Calculations on CuAs3O8 in C2/m with r²SCAN (remark: has imaginary modes; may be too low, without LO-TO splitting) yield a highest phonon frequency ω_max of 941 cm^-1.
With PET-OMat-S (machine-learned potential), we obtain for B20 MnSi in P213 (+1.5% biaxial strain in the (001) plane) an elastic strain energy of 5.561 meV/atom and an average of the two in-plane principal stresses (tension taken as positive) of 5.029 GPa.